HSE06 + spin-orbit coupling gives Sb2Te2S (#166) a largest eigenvalue of the hole effective mass tensor of 0.12 m₀, a hole density-of-states effective mass of 0.076 m₀ and an effective density of states at the valence band edge at 300 K of 5.3e+17 cm^-3.